Formula, Space group, System, Method, Remark, Result
Mn-Pd-Zn compound MnPd8Zn2, C2/m, -, DFT (r2SCAN), -, "relative change in magnetic moment per unit volumetric strain, (dM/M)/(dV/V) 0.20; bulk modulus B 163 GPa"
Mg-Zr-Ga compound MgZrGa2, P4/mmm, -, DFT (LDA), -, wavenumber of the lowest-lying optical phonon at the Brillouin zone centre (negative if imaginary) 137.4 cm^-1
Hf-Ir-Zn compound HfIr3Zn2, Cmmm, -, DFT (r2SCAN), -, dNN(Ir–Zn) 2.62 Å; dNN(Hf–Ir) 2.67 Å
sodium indate (NaInO2), R-3m, electrons in the conduction band, r²SCAN + spin-orbit coupling, -, maximum PF/τ at room temperature 2.3 ×10¹⁰ W/(m K² s); maximum PF/τ at 600 K 6.3 ×10¹⁰ W/(m K² s); maximum PF/τ at 900 K 11 ×10¹⁰ W/(m K² s)
manganese beryllium gallium boride (Mn4BeGaB4), Pmmm, -, DFT (r2SCAN), -, calculated bandgap 0.00 eV
MgSnAsP, I212121, "Al on Mg's site, in the growth that favours it most", r²SCAN+rVV10 with HSE06 band edges, -, formation energy ΔEf with the Fermi level at the center of the bandgap 0.32 eV
GaTlCdSe2Te2, C2, -, DFT (LDA), -, electron effective mass 0.07 m_e
indium gallium scandium antimonide (In4GaScSb6), Pmm2, -, PET-OMAD-S (machine-learned potential), -, formation enthalpy -0.12 eV/atom
tantalum iron boride (TaFeB2), Pnma, -, DFT (r2SCAN), -, incompressibility 275 GPa
orthorhombic LaAsTe(001)/orthorhombic BaTiO3(100) heterostructure, -, -, r²SCAN+rVV10 with HSE06 band edges, -, valence-band edge of LaAsTe above that of BaTiO3 3.34 eV; conduction-band edge of LaAsTe above that of BaTiO3 0.28 eV
C3H6Br2Cu2N6, P2_1/m, -, r²SCAN+rVV10, -, electron effective mass 0.62 m_e
lanthanum titanium indium oxide (La2TiInO6), R-3, -, DFT (r2SCAN), -, wavenumber of the lowest-lying optical phonon at the Brillouin zone centre (negative if imaginary) 59.04 cm^-1
strontium bismuth molybdenum oxide (SrBi2Mo4O16), C2/c, -, DFT (r2SCAN), -, mean atomic volume 14.0 Å³ per atom
Nb-Pt-Al compound Nb2PtAl3, Cmmm, "(001) biaxial strain, ε = +1%", PET-OMAD-S (machine-learned potential), -, wavenumber of the lowest-lying optical phonon at the Brillouin zone centre (negative if imaginary) 89.90 cm^-1
PdMn8, I4/mmm, -, r²SCAN+rVV10, "doubtful: a missing or small moment may come from starting with too little spin, or none", density of states within about 0.2 eV of the Fermi energy 1.167 states/eV per atom
thallium hafnium iodide (Tl2HfI6), R-3, -, r²SCAN+rVV10, -, mean Tl Bader volume 34.0 Å^3; mean Hf Bader volume 14.0 Å^3; mean I Bader volume 46.2 Å^3
Cu2Bi2SrO4Se2, I4/mmm, -, r²SCAN+rVV10, -, R(450 nm) 16 %; R(550 nm) 18 %; R(633 nm) 12 %; R(650 nm) 11 %
Li3CoMn2O6, C2, -, r²SCAN+U, -, mean Co spin moment together with the spin it induces in its surroundings 3 μ_B
Mn-Co-Al compound Mn2CoAl, P4mm, "(110) face, 4.0 Å thick film", DFT (r2SCAN), doubtful, spin polarization near EF -13.95 %
Cu2CdSnTe3Se, Cm, -, HSE06 + spin-orbit coupling, -, undoped thermopower S at room temperature with relaxation time inversely proportional to the DOS -675 μV/K; undoped thermopower S at 600 K with relaxation time inversely proportional to the DOS -396 μV/K; undoped thermopower S at 900 K with relaxation time inversely proportional to the DOS -282 μV/K
iron cobalt germanide (Fe2Co3Ge), C2/m, -, PBEsol+DMFT, -, maximum long-time d-shell magnetic moment in the paramagnetic phase 2.073 μ_B; maximum instantaneous local moment of a d shell 2.457 μ_B
magnesium cadmium telluride (MgCdTe2), P-4m2, -, GW (G₀W₀@r²SCAN), -, calculated direct band gap 2.85 eV; quasiparticle residue at the top of the valence band 0.78; QP renormalization factor Z_CBM 0.80; calculated electronic band gap Eg with SOC included 2.59 eV; calculated direct band gap with SOC 2.59 eV
Fe-Pt-Sn compound FePt2Sn4, R-3m, -, DFT (r2SCAN), -, average Bader charge of Fe 0.32 e; average Bader charge of Pt -1.29 e; average Bader charge of Sn 0.57 e
V-Mo compound VMo, Pm-3m, -, DFT (r2SCAN), -, elastic constant C44 39.67 GPa; ν_VRH 0.380; longitudinal wave speed cL in a polycrystal 6.149 km s⁻¹; aggregate shear-wave velocity VS 2.708 km s⁻¹; Debye temperature from elastic constants 374.8 K
strontium calcium silicide (SrCaSi), Pnma, -, DFT (r2SCAN), -, e-ph coupling parameter for 0.05 excess electrons per atom using the r²SCAN functional 0.186; logarithmic average phonon frequency ω_log at a doping of 0.05 electrons per atom in r2SCAN 14.0 meV; r2SCAN superconducting transition temperature from anisotropic theory with 0.05 added electrons per atom 0.0 K; r2SCAN superconducting transition temperature at a doping of 0.05 electrons per atom 0.0 K
Zr-Ga-Sn compound Zr5GaSn3, P6_3/mcm, "As(Sn) defect, 1 in every 12 substituted", DFT (r2SCAN), -, a-axis lattice constant 8.662 Å; c-axis lattice parameter 5.873 Å; average bond length at the dopant site (9 nearest neighbors) 2.965 Å; relative change in volume per atom -1.107 %
Zr3Ir2In3, P-62m, -, DFT (r2SCAN), -, mean atomic volume 20.1 Å³ per atom
Rb2In2Te6O16, P-1, "F(O) defect, 2i site at (0.27, 0.89, 0.15), under the growth conditions most favorable for the defect", r²SCAN with HSE06 band edges, further charges may be stable, formation energy ΔEf with the Fermi level at the center of the bandgap 0.45 eV
GaCu2BS4, I-4, -, DFT (r2SCAN), -, calculated bandgap 2.20 eV
KNd(NH2)4, C2/c, -, hybrid DFT (HSE06), 4f levels left out, calculated direct band gap 4.20 eV
hexagonal niobium diboride, -, -, DFT (LDA), -, wavenumber of the lowest-lying optical phonon at the Brillouin zone centre (negative if imaginary) 443.0 cm^-1
Y-Ag-In compound Y4Ag2In5, P2/m, -, DFT (r2SCAN), -, D(EF) 0.69 per eV per atom